DFT results

r²SCAN+rVV10 with HSE06 band edges run on beta-TeO₂ (Pbca), N_O defect, site 8c at 0.14 0.17 0.97 finished: number of unpaired electrons (q = +1) = 0.00, number of unpaired electrons (q = 0) = 1, number of unpaired electrons (q = -1) = 0.00
r²SCAN with HSE06 band edges run on huntite CaMg₃(CO₃)₄, Li_Ca defect (remark: further charges may be stable) finished: number of unpaired electrons (q = 0) = 1, number of unpaired electrons (q = -1) = 0.00
r²SCAN+rVV10 with HSE06 band edges run on C7H7NO6Sr (P-1), N vacancy finished: number of unpaired electrons (q = 0) = 1, number of unpaired electrons (q = -1) = 0.00
r²SCAN with HSE06 band edges run on BaSi₂O₅ (C2/c), P_Si defect, site 8f at 0.07 0.11 0.77 finished: number of unpaired electrons (q = +1) = 0.00, number of unpaired electrons (q = 0) = 1, number of unpaired electrons (q = -1) = 0.00
r²SCAN with HSE06 band edges run on Bi₂Mo₃O₁₂ (P2₁/c), Oᵢ defect (remark: further charges may be stable) finished: number of unpaired electrons (q = +2) = 2, number of unpaired electrons (q = +1) = 1, number of unpaired electrons (q = 0) = 0.00, number of unpaired electrons (q = -2) = 0.00
r²SCAN with HSE06 band edges run on pyrochlore Sc2Si2O7 (Fd-3m), F on O's site, site 48f at 0.43 0.12 0.12 (remark: further charges may be stable) finished: number of unpaired electrons (q = +1) = 0.00, number of unpaired electrons (q = 0) = 1
r²SCAN+rVV10 with HSE06 band edges run on Mg₂Cd₃TeS₄ (I4̄m2), V_Te defect finished: number of unpaired electrons (q = +2) = 0.00, number of unpaired electrons (q = 0) = 0.00, number of unpaired electrons (q = -1) = 1, number of unpaired electrons (q = -2) = 0.00
r²SCAN with HSE06 band edges run on Sr₃MgPtO₆ (R3̄c), Oᵢ defect (remark: further charges may be stable) finished: number of unpaired electrons (q = 0) = 0.00, number of unpaired electrons (q = -1) = 1, number of unpaired electrons (q = -2) = 0.00
r²SCAN with HSE06 band edges run on MgTa2O6 (P42/mnm), Ti on Ta's site (remark: further charges may be stable) finished: number of unpaired electrons (q = 0) = 1, number of unpaired electrons (q = -1) = 0.00, number of unpaired electrons (q = -2) = 1
r²SCAN with HSE06 band edges run on Cu₂Al₂Se₃S (C2), V_Se defect, site 2a at 0 0.73 0 finished: number of unpaired electrons (q = +2) = 0.00, number of unpaired electrons (q = 0) = 0.00, number of unpaired electrons (q = -1) = 1, number of unpaired electrons (q = -2) = 0.00
r²SCAN+rVV10 with HSE06 band edges run on TlDySe₂ (R3̄m), Tlᵢ defect finished: number of unpaired electrons (q = +1) = 0.00, number of unpaired electrons (q = 0) = 1, number of unpaired electrons (q = -1) = 0.00
r²SCAN with HSE06 band edges run on columbite-type ZnV₂O₆, Vac_V defect finished: number of unpaired electrons (q = -5) = 0.00
r²SCAN with HSE06 band edges run on Au₃ScO₆ (P1̄), Cl_O defect, site 2i at 0.24 0.69 0.15 finished: number of unpaired electrons (q = +1) = 0.00, number of unpaired electrons (q = 0) = 1
r²SCAN with HSE06 band edges run on anatase TiO₂, Ga_Ti defect finished: number of unpaired electrons (q = +3) = 0.00, number of unpaired electrons (q = +2) = 1, number of unpaired electrons (q = +1) = 0.00, number of unpaired electrons (q = -1) = 0.00
r²SCAN with HSE06 band edges run on Mg₂Zn₃SeS₄ (I4̄m2), Li_Mg defect (remark: further charges may be stable) finished: number of unpaired electrons (q = 0) = 1, number of unpaired electrons (q = -1) = 0.00
r²SCAN with HSE06 band edges run on monoclinic GaAlO₃ (C2/m), Cr_Ga defect finished: number of unpaired electrons (q = +3) = 0.00, number of unpaired electrons (q = +2) = 1, number of unpaired electrons (q = +1) = 2, number of unpaired electrons (q = 0) = 3, number of unpaired electrons (q = -1) = 4
r²SCAN+rVV10 with HSE06 band edges run on ordered Mg₀.₄Cd₀.₆Se (I4̄m2), Seᵢ defect finished: number of unpaired electrons (q = +2) = 0.00, number of unpaired electrons (q = +1) = 1, number of unpaired electrons (q = 0) = 0.00
r²SCAN with HSE06 band edges run on MgSnN2 (I-42d), N vacancy finished: number of unpaired electrons (q = +2) = 1, number of unpaired electrons (q = +1) = 0.00
r²SCAN with HSE06 band edges run on BaSi₂O₂N₂ (Pbcn), C_N defect finished: number of unpaired electrons (q = +1) = 0.00, number of unpaired electrons (q = 0) = 1, number of unpaired electrons (q = -1) = 0.00
r²SCAN with HSE06 band edges run on ScIn(BO₃)₂ (R3̄), Mg_Sc defect (remark: further charges may be stable) finished: number of unpaired electrons (q = 0) = 1, number of unpaired electrons (q = -1) = 0.00
r²SCAN with HSE06 band edges run on Hf3O3N2 (Cm), Mn on Hf's site, site 2a at 0.05 0 0.68 finished: number of unpaired electrons (q = +3) = 0.00, number of unpaired electrons (q = +2) = 1, number of unpaired electrons (q = +1) = 2, number of unpaired electrons (q = 0) = 3, number of unpaired electrons (q = -1) = 4, number of unpaired electrons (q = -2) = 5
r²SCAN with HSE06 band edges run on Ba₂Sn₃O₈ (C2/m), Snᵢ defect finished: number of unpaired electrons (q = +4) = 0.00, number of unpaired electrons (q = +3) = 1
r²SCAN with HSE06 band edges run on Li4GeO4 (Cmcm), Li on Ge's site finished: number of unpaired electrons (q = -1) = 2, number of unpaired electrons (q = -2) = 1, number of unpaired electrons (q = -3) = 0.00
r²SCAN with HSE06 band edges run on V2O5 (Cc), interstitial O (remark: further charges may be stable) finished: number of unpaired electrons (q = +3) = 1, number of unpaired electrons (q = +2) = 2, number of unpaired electrons (q = 0) = 0.00, number of unpaired electrons (q = -2) = 0.00
r²SCAN with HSE06 band edges run on chalcopyrite Ga₀.₅Al₀.₅As, V_Ga defect finished: number of unpaired electrons (q = -1) = 2, number of unpaired electrons (q = -2) = 1, number of unpaired electrons (q = -3) = 0.00
r²SCAN+rVV10 with HSE06 band edges run on BaS2 (C2/c), Cl on S's site finished: number of unpaired electrons (q = +1) = 0.00, number of unpaired electrons (q = 0) = 1, number of unpaired electrons (q = -1) = 0.00
r²SCAN with HSE06 band edges run on CoP2 (P21/c), C on P's site, site 4e at 0.16 0.13 0.82 (remark: further charges may be stable) finished: number of unpaired electrons (q = 0) = 1, number of unpaired electrons (q = -1) = 0.00
r²SCAN with HSE06 band edges run on Ba₂P₂TeO₉ (P1̄), C_O defect, site 2i at 0.47 0.7 0.81 finished: number of unpaired electrons (q = +4) = 0.00, number of unpaired electrons (q = +2) = 0.00, number of unpaired electrons (q = +1) = 1, number of unpaired electrons (q = -1) = 1, number of unpaired electrons (q = -2) = 0.00
r²SCAN with HSE06 band edges run on Zn₃(AsO₄)₂ (P2₁/c), Al_Zn defect, site 2a at 0 0 0 (remark: further charges may be stable) finished: number of unpaired electrons (q = +1) = 0.00, number of unpaired electrons (q = 0) = 1
r²SCAN+rVV10 with HSE06 band edges run on BaB₂Se₄ (Cc), Be_B defect, site 4a at 0.08 0.48 0.91 (remark: further charges may be stable) finished: number of unpaired electrons (q = 0) = 1, number of unpaired electrons (q = -1) = 0.00
r²SCAN with HSE06 band edges run on TiSn₇O₁₆ (Immm), Nb_Ti defect (remark: further charges may be stable) finished: number of unpaired electrons (q = +1) = 0.00, number of unpaired electrons (q = 0) = 1
r²SCAN with HSE06 band edges run on tetragonal scheelite BiVO₄ (I4₁/a), vanadium interstitial (remark: further charges may be stable) finished: number of unpaired electrons (q = +5) = 0.00, number of unpaired electrons (q = +3) = 2, number of unpaired electrons (q = +2) = 3, number of unpaired electrons (q = +1) = 2, number of unpaired electrons (q = 0) = 3, number of unpaired electrons (q = -1) = 4